First-principles data

two-layer pseudowollastonite (calcium metasilicate) (space group C2/c), (11-1)-oriented surface, top layer Ca, then O, SiO, O and Ca, from the bulk band edges by HSE06 hybrid DFT => surface ionization energy 7.89 eV
CaCoN (space group P4₂/mmc), (001)-oriented surface, top layer a half layer of Ca, then CoN, from the bulk band edges by r2SCAN meta-GGA (remark: The ionisation energy lies outside the usual range, so it may be wrong) => surface ionization energy 1.27 eV
Sn₂PtS₆ (space group C2/m), sheet, 2 layers by r²SCAN+D3(BJ) => surface ionization energy 6.59 eV
ThGeS4 (space group I41/a), (101) surface by r²SCAN+rVV10 => surface ionization energy 6.28 eV
AgScCr₂O₈·2H₂O (space group P-1), (001)-oriented surface, top layer a half layer of Ag, then O, from the bulk band edges by HSE06 hybrid DFT => surface ionization energy 7.74 eV
Rb₂CdF₄ (space group I4/mmm), (001)-oriented surface, 20.7 Å film by PBEsol+D3 => surface ionization energy 5.60 eV
MgBeSi₂P₄ (space group I-4), (100)-oriented surface by r2SCAN meta-GGA => surface ionization energy 5.02 eV
Nd₂(C₂O₄)₃·6H₂O (space group P-1), (001)-oriented surface, top layer H, then CO, from the bulk band edges by HSE06 hybrid DFT (remark: 4f levels left out) => surface ionization energy 6.22 eV
Li2HfBr6 (space group P-31m), sheet, 2 layers by DFT-LDA => surface ionization energy 7.44 eV
Sr₅N₂Se₂ (space group C2/m), (100)-oriented surface, 11.5 Å film by r²SCAN+D4 => surface ionization energy 3.31 eV
Ba2MgH6 (space group Fm-3m), (111) surface, 18.4 Å film by r2SCAN meta-GGA => surface ionization energy 3.94 eV
scheelite-type yttrium orthovanadate, (001)-oriented surface by r2SCAN meta-GGA => surface ionization energy 7.56 eV
BaCu₃InS₄ (space group Ama2), (110)-oriented surface, top layer 3 S, then CuS, from the bulk band edges by HSE06 hybrid DFT => surface ionization energy 5.45 eV
Cd₄ZnS₅ (space group R3m), (11-20)-oriented surface, top layer Cd₄ZnS₅, then Cd₄ZnS₅, from the bulk band edges by HSE06 hybrid DFT => surface ionization energy 6.51 eV
Sr₂BN₂F (space group Pnma), (210)-oriented surface, top layer N, then F, from the bulk band edges by HSE06 hybrid DFT => surface ionization energy 4.48 eV
UH12C8O6 (space group P-1), (111) surface, ending in O (out of CO) over H, C, O, H, HCO, C (out of CO) and H, from the bulk band edges by r²SCAN+rVV10 => surface ionization energy 8.67 eV
RuSbTe (space group P2₁), (001)-oriented surface, top layer Te, then Sb, from the bulk band edges by HSE06 hybrid DFT => surface ionization energy 4.92 eV
InSbSe3 (space group Cmc21), sheet, 2 layers by rVV10 => surface ionization energy 5.47 eV
KInS (space group Cmcm), (001) surface, 9.0 Å film by r²SCAN+rVV10 => surface ionization energy 3.95 eV
Ca₅Ga₂Sb₆ (space group Pbam), (010)-oriented surface, top layer Sb, then Sb and Ca, from the bulk band edges by HSE06 hybrid DFT => surface ionization energy 3.98 eV
LuO₂ (space group C2/m), (010)-oriented surface, 5.3 Å film by r²SCAN+SOC => surface ionization energy 4.08 eV
AgAlGeO₄ (space group I-4), (100)-oriented surface, top layer a half layer of O, then O, from the bulk band edges by HSE06 hybrid DFT => surface ionization energy 8.78 eV
Cd₂Si₂AsP₃ (space group C2), (11-1)-oriented surface, top layer P, then Cd, from the bulk band edges by r2SCAN meta-GGA => surface ionization energy 5.40 eV
Ga₄GeAs₂Te (space group I-42m), (102)-oriented surface by r²SCAN+rVV10 => surface ionization energy 5.01 eV
BiCuW₂O₈ (space group P-1), (101)-oriented surface, top layer O, then O and O, from the bulk band edges by HSE06 hybrid DFT => surface ionization energy 6.26 eV
HgSbP (space group P3m1), (11-20)-oriented surface, 5.8 Å film by DFT (PBEsol) => surface ionization energy 4.54 eV
InGa₇O₁₂ (space group P-1), (110)-oriented surface, top layer 3 O, then InGa₃O₅, from the bulk band edges by HSE06 hybrid DFT => surface ionization energy 7.85 eV
holmium aluminum borate (HoAl₃(BO₃)₄) (space group R32), (01-12)-oriented surface, top layer O, then HoBO (out of HoAlB₂O₂) and O, from the bulk band edges by r2SCAN meta-GGA (remark: 4f levels left out) => surface ionization energy 7.58 eV
HgCd2SeS2 (space group Cmc21), (110) surface, ending in HgCdSeS over Cd2S2, from the bulk band edges by HSE06 hybrid DFT => surface ionization energy 6.29 eV
DyAgTe₂ (space group P-42₁m), (001)-oriented surface, 4.7 Å film by r2SCAN meta-GGA (remark: doubtful: the cell isn't fully relaxed) => surface ionization energy 5.81 eV
Ba₃Hf₂O₇ (space group I4/mmm), (112)-oriented surface, top layer Ba (out of BaO), then O (out of BaO) and 2 O, from the bulk band edges by HSE06 hybrid DFT => surface ionization energy 4.90 eV
C₃NH₅Br (space group P-1), sheet, 1 layer by HLE17 => surface ionization energy 8.21 eV